{"compound": "tetragonal Sn₂ZnO₃", "space_group": "#129", "method": "r2SCAN+D3(BJ)", "cell volume (Z = 2) [Å³]": 201.3, "volume per atom [Å³]": 16.78}
{"compound": "tetragonal Mn₃FePt₄", "space_group": "#123", "method": "PBEsol", "remark": "not the ground state", "unit cell volume [Å³]": 112.9, "number of formula units Z": 1}
{"compound": "trigonal ScGaS₃", "space_group": "#164", "method": "r2SCAN+D4", "unit cell volume (10 atoms) [Å³]": 217.3}
{"compound": "MgBe4C2HF", "space_group": "P63mc", "method": "r²SCAN", "cell volume V [Å³]": 146.3, "number of atoms in the cell": 18}
{"compound": "rhombohedral Co₃Sn₆RuTe₆", "space_group": "#148", "method": "r²SCAN", "cell volume V (hexagonal axes, Z = 6) [Å³]": 2342}
{"compound": "monoclinic RbCO₂F", "space_group": "#14", "method": "r²SCAN", "cell volume V (20 atoms) [Å³]": 350.0, "volume per atom [Å³]": 17.50}
{"compound": "FeSi-type RuSi", "method": "TPSS", "unit-cell volume [Å³]": 104.0, "number of formula units Z": 4}
{"compound": "AuCu2Al", "space_group": "P21/m", "method": "r²SCAN", "volume of the unit cell [Å³]": 110.4, "number of atoms in the cell": 8}
{"compound": "cubic MoSCl", "space_group": "#216", "method": "r²SCAN", "unit cell volume (Z = 16) [Å³]": 930.2}
{"compound": "Ir3Au", "space_group": "P4/mmm", "method": "PET-OMat-S (machine-learned potential)", "volume of the unit cell [Å³]": 61.34, "number of formula units Z": 1}
{"compound": "orthorhombic FeSn₂", "space_group": "#69", "method": "PBE", "conventional cell volume (Z = 8) [Å³]": 459.1, "volume per atom [Å³]": 19.13}
{"compound": "tetragonal Hf₂Hg", "space_group": "#139", "method": "r²SCAN", "cell volume V (Z = 2) [Å³]": 129.1}
{"compound": "orthorhombic YPdIn", "space_group": "#62", "method": "PBE", "unit cell volume (Z = 4) [Å³]": 267.4}
{"compound": "Sc3CSe", "space_group": "P21/m", "method": "r²SCAN", "cell volume V [Å³]": 182.9, "number of atoms in the cell": 10}
{"compound": "cubic Fe₂CuSi", "space_group": "#216", "method": "r²SCAN", "conventional cell volume [Å³]": 184.3, "number of formula units Z": 4}
{"compound": "monoclinic Y₃Sc₃Ta₂O₁₄", "space_group": "#5", "method": "MACE-MPA-0 (machine-learned potential)", "unit cell volume [Å³]": 565.5, "number of formula units Z": 2, "volume per atom [Å³]": 12.85}